DFT results

| formula | space group | method | 400–700 nm absorption cross section per volume of a sphere in water in the small-particle limit [μm²/μm³] | 700–1350 nm absorption cross section per volume of a sphere in water in the small-particle limit [μm²/μm³] |
|---|---|---|---|---|
| La-Pd-Ga compound LaPdGa | Pnma | r2SCAN meta-GGA | 19 | 5.3 |